According to DFT-r2SCAN, Li2NiAl2O5 (space group Cm, #8) has a volume of the unit cell (Z = 2) of 162.8 Å³. At the PET-MAD-S 1.6 (machine-learned potential) level, TiO2 (titania) (space group P1, #1) shows a volume of the conventional unit cell (12 atoms) of 302.5 Å³ and a volume per atom of 25.21 Å³. According to rMS-RPBEl, Ti2NbSi2 (space group P4/mbm, #127) has a cell volume V (Z = 2) of 154.6 Å³ and a volume per atom of 15.46 Å³. At the r2SCAN+rVV10 level, Lu3SbSe6 (space group C2/c, #15) shows a volume of the unit cell of 1092 Å³ and a number of atoms in the cell of 40. According to DFT-r2SCAN, YOsGe (space group Pnma, #62) has a cell volume V (12 atoms) of 224.4 Å³ and a volume per atom of 18.70 Å³. According to DFT-r2SCAN, VNbWRu3 (space group P4mm, #99) has a volume of the unit cell (6 atoms) of 88.34 Å³. According to DFT-PBEsol, AuCu5Sn2 (space group Amm2) has a unit cell volume of 235.7 Å³, a number of atoms in the cell of 16 and a volume per atom of 14.73 Å³. According to DFT-PBEsol, SnGeTe2 (space group P4/mmm, #123) has a conventional cell volume of 113.9 Å³ and a number of formula units Z of 1. According to r2SCAN+rVV10, BiP (bismuth phosphide) (space group C2/m, #12) has a volume of the conventional unit cell (Z = 4) of 224.4 Å³. According to DFT-r2SCAN, NiPdAuIn (space group Pmmm, #47) has a volume of the unit cell of 62.24 Å³, a number of atoms in the cell of 4 and a volume per atom of 15.56 Å³. According to DFT-PBEsol, ordered PtGe0.5Si0.5 (space group P4mm, #99) has a unit-cell volume (4 atoms) of 60.17 Å³ and a volume per atom of 15.04 Å³. At the N12 level, CaZnSi (space group C2/m) shows a unit-cell volume of 222.0 Å³ and a number of atoms in the cell of 12. According to MACE-MPA-0 (machine-learned potential), GaAl2As2Sb (space group Pm, #6) has a conventional cell volume of 303.0 Å³ and a number of formula units Z of 2. According to MACE-MPA-0 (machine-learned potential), CoAlNO (space group Pmc21) (remark: not the ground state) has a volume of the unit cell of 91.55 Å³ and a number of atoms in the cell of 8. According to r2SCAN+rVV10, C4H4BrCu3N6 (space group P-1, #2) has a volume of the unit cell of 847.4 Å³ and a number of formula units Z of 4. At the DFT-PBEsol level, PbSi4CGe4 (space group R3m, #160) shows a conventional cell volume (hexagonal axes, Z = 3) of 611.1 Å³ and a volume per atom of 20.37 Å³. According to r2SCAN+rVV10, rock-salt lanthanum monotelluride (space group Fm-3m, #225) has a cell volume V of 269.8 Å³, a number of formula units Z of 4 and a volume per atom of 33.73 Å³. According to SCAN+rVV10, NiCuGa2 (space group I-4m2, #119) has a conventional cell volume of 98.01 Å³, a number of atoms in the cell of 8 and a volume per atom of 12.25 Å³. At the DFT-PBEsol level, AgSbTe2 (silver antimony telluride) (space group Amm2, #38) shows a volume of the conventional unit cell (Z = 2) of 212.7 Å³ and a volume per atom of 26.59 Å³. At the DFT-PBEsol level, Sc3NiAu2 (space group P4/mmm, #123) shows a unit cell volume (6 atoms) of 106.3 Å³. At the DFT-r2SCAN level, Li2Ca (space group Fd-3m, #227) shows a unit-cell volume (Z = 8) of 683.5 Å³. At the r2SCAN+rVV10 level, ScAlNb2Te6 (space group Pnma, #62) shows a volume of the conventional unit cell of 1121 Å³ and a number of atoms in the cell of 40. At the PET-MAD-S 1.6 (machine-learned potential) level, ZrSi7 (space group Fm-3m, #225) shows a unit cell volume (Z = 4) of 472.4 Å³. According to DFT-PBEsol, IrNiCu2 (space group C2/m, #12) has a conventional cell volume of 95.06 Å³ and a number of formula units Z of 2. At the DFT-r2SCAN level, MgAgGe (space group P4/nmm, #129) shows a cell volume (6 atoms) of 113.4 Å³. At the DFT-PBEsol level, ScZn2 (space group I4/mmm) shows a conventional cell volume of 98.46 Å³ and a number of atoms in the cell of 6. According to DFT-PBEsol, InTi2Mo (space group P4/mmm, #123) has a unit cell volume (4 atoms) of 67.70 Å³ and a volume per atom of 16.93 Å³. According to PET-MAD-S 1.6 (machine-learned potential), Au3Cu (space group Pmm2, #25) has a unit-cell volume (Z = 1) of 65.65 Å³. According to DFT (LDA), Pb4HgS5 (space group I-4m2) has a unit cell volume (Z = 2) of 646.0 Å³. At the TPSS level, rock-salt CaO (space group Fm-3m) shows a cell volume (8 atoms) of 112.0 Å³ and a volume per atom of 14.00 Å³. According to DFT-r2SCAN, monteponite (cadmium(II) oxide) has a unit-cell volume (8 atoms) of 105.5 Å³ and a volume per atom of 13.18 Å³. At the r2SCAN+rVV10 level, Gd2PdAuSe5 (space group P2_1/m, #11) shows a unit cell volume of 391.1 Å³ and a number of formula units Z of 2.